First-principles data

Compound; Symmetry; System; Functional; Result
Sc4SbBi3; P2/c; (010) surface, 8.3 Å film; HSE06 hybrid DFT; work function 4.05 eV
NbRuPdCu; Pmmm; -; WC; "mean density of states in a window of roughly ±0.2 eV centred on E_F 0.270 states/eV per atom; ⟨v_F⟩ 4.465 10⁵ m/s"
RuRh7; Fm-3m; -; revTPSS; atomic volume 13.5 Å³ per atom
Ag2H2F5; C2/m; -; r2SCAN shifted to the HSE06 gap; "direct absorption onset at α = 10 μm⁻¹ 0.84 eV; ideal PCE at 0.5 μm absorber thickness (direct transitions only) 15.3 %"